Calculated properties

r²SCAN predicts that BaAuIn3 (I4mm) (biaxial ε∥ = +1%, (110) plane) has a density of states N(E) averaged over approximately EF ± 0.2 eV of 0.379 states/eV per atom, a total energy per atom referenced to zero strain of 1.477 meV atom⁻¹ and an average in-plane stress (σxx + σyy)/2 (tensile > 0) of 0.799 GPa.